{"compound": "tetragonal Co2NiPtN", "space_group": "P4/mmm, tetragonal", "method": "r²SCAN", "E above hull [meV atom⁻¹]": 75, "atomisation energy per atom [eV/atom]": 4.94, "density of states at the Fermi level [per eV per atom]": 0.83, "Sommerfeld parameter γ from the bare DOS at EF [mJ/(mol K²)]": 9.75, "mass per unit volume [g/cc]": 11.73, "formation energy E_f calculated with spin–orbit coupling (SOC) [eV/atom]": -0.010}
{"compound": "cubic Fe2IrGa", "space_group": "F-43m, cubic", "method": "r²SCAN", "E above hull [meV atom⁻¹]": 22, "atomisation energy per atom [eV/atom]": 5.08, "density of states at the Fermi level [per eV per atom]": 0.63, "Sommerfeld parameter γ from the bare DOS at EF [mJ/(mol K²)]": 5.92, "mass per unit volume [g/cc]": 11.97, "formation energy E_f calculated with spin–orbit coupling (SOC) [eV/atom]": -0.252}
{"compound": "triclinic Ir2RhS8", "space_group": "P-1, triclinic", "method": "PBEsol+DMFT", "coefficient of the T-linear term in the electronic heat capacity [mJ/(mol K²)]": 10.23}
{"compound": "tetragonal IrCoAl2(110)", "space_group": "P4/mmm, tetragonal", "system": "film 4.1 angstroms in thickness", "method": "PBEsol+DMFT", "coefficient of the T-linear term in the electronic heat capacity [mJ/(mol K²)]": 36.624}
{"compound": "hexagonal Hf4ZnSnN2", "space_group": "P-6m2, hexagonal", "method": "r²SCAN", "E above hull [meV atom⁻¹]": 98, "atomisation energy per atom [eV/atom]": 6.04, "density of states at the Fermi level [per eV per atom]": 0.28, "Sommerfeld parameter γ from the bare DOS at EF [mJ/(mol K²)]": 5.28, "mass per unit volume [g/cc]": 11.98, "formation energy E_f calculated with spin–orbit coupling (SOC) [eV/atom]": -1.069}
{"compound": "Ta3V2", "space_group": "I4/mmm", "method": "PBEsol+DMFT", "coefficient of the T-linear term in the electronic heat capacity [mJ/(mol K²)]": 23.185}
{"compound": "orthorhombic Pt5PdCo6", "space_group": "Immm, orthorhombic", "system": "(001) plane strained biaxially by +0.8%", "method": "PBEsol+DMFT", "coefficient of the T-linear term in the electronic heat capacity [mJ/(mol K²)]": 261.4}
{"compound": "Y2Pd3Al", "space_group": "P63/mmc", "method": "r²SCAN", "E above hull [meV atom⁻¹]": 49, "atomisation energy per atom [eV/atom]": 4.92, "density of states at the Fermi level [per eV per atom]": 0.58, "Sommerfeld parameter γ from the bare DOS at EF [mJ/(mol K²)]": 8.28, "mass per unit volume [g/cc]": 7.76}
{"compound": "monoclinic Sr2(CN2)Cl2", "space_group": "C2/m, monoclinic", "method": "r²SCAN", "constant-volume heat capacity at 50 K [J/(mol K)]": 40.6, "constant-volume heat capacity at 100 K [J/(mol K)]": 89.6, "constant-volume heat capacity at 200 K [J/(mol K)]": 126.7, "constant-volume heat capacity at 298 K [J/(mol K)]": 140.7, "constant-volume heat capacity at 600 K [J/(mol K)]": 158.2, "constant-volume heat capacity at 1000 K [J/(mol K)]": 166.6}
{"compound": "hexagonal Ti2Mn3Al", "space_group": "P63/mmc, hexagonal", "system": "double counting: fixed, bands: pbesol, kelvin: 600", "method": "PBEsol+DMFT at 600 K with a fixed double counting", "magnetic-ion contribution to the states at the poorer edge of the DMFT gap (0 if there is no gap or a wide band sets it) [%]": 0.00, "electronic heat capacity coefficient by DMFT [mJ/(mol K²)]": 25.2}
{"compound": "tetragonal HfZrNb2Sn2", "space_group": "I4mm, tetragonal", "method": "PBEsol+DMFT", "coefficient of the T-linear term in the electronic heat capacity [mJ/(mol K²)]": 8.886}
{"compound": "NbNiSi", "space_group": "Imm2", "method": "PBEsol+DMFT", "coefficient of the T-linear term in the electronic heat capacity [mJ/(mol K²)]": 3.636}